DFT results

With HSE06, we obtain for Er3CuGeS7 in P63 (remark: 4f levels left out) a calculated E_g^dir of 2.76 eV.
Calculations on the potassium sodium actinium oxide K₂Na₂AcO₄ in #12 with HSE06 yield a calculated E_g^dir of 0.72 eV.
With HSE06+D3, we obtain for the thallium strontium selenide Tl₂SrSe₂ in #166 a calculated E_g^dir of 1.79 eV, a calculated band gap in the presence of spin-orbit coupling of 1.54 eV, a crystallographic density D_x of 7.19 g/cm³ and a signed distance to the hull of all other phases (positive above) of 12 meV per atom.
Calculations on Sr2FeAs2O6 in C2/m with HSE06 yield a calculated E_g^dir of 3.29 eV.
Calculations on MgCd(NO₂)₄·2H₂O in #15 with r2SCAN yield a calculated E_g^dir of 3.03 eV.
With r2SCANh, we obtain for the potassium barium bismuth iodide KBa₂BiI₂ in #164 a calculated E_g^dir of 1.94 eV, a calculated band gap in the presence of spin-orbit coupling of 1.46 eV, a crystallographic density D_x of 4.61 g/cm³ and a signed distance to the hull of all other phases (positive above) of 1 meV per atom.
Calculations on TlBa2PuO6 in C2/m with HSE06 yield a calculated E_g^dir of 2.25 eV.
Calculations on BFH₄NO₄P in #198 with HSE06 yield a calculated E_g^dir of 7.86 eV and a calculated band gap in the presence of spin-orbit coupling of 7.81 eV.
Calculations on the copper iron vanadium oxide CuFeV₂O₇ in #5 with HSE06 yield a calculated E_g^dir of 1.39 eV.
With HSE06, we obtain for CaCd(CO3)2 in R-3 a calculated E_g^dir of 6.35 eV and a calculated band gap in the presence of spin-orbit coupling of 5.53 eV.
Calculations on the bismuth copper indium selenide BiCuIn₄Se₈ in #160 with HSE06 yield a calculated E_g^dir of 0.61 eV, a calculated band gap in the presence of spin-orbit coupling of 0.10 eV and a calculated direct band gap with SOC of 0.56 eV.
With r2SCAN, we obtain for Mg2ZnO3 in Cmc21 a calculated E_g^dir of 3.18 eV.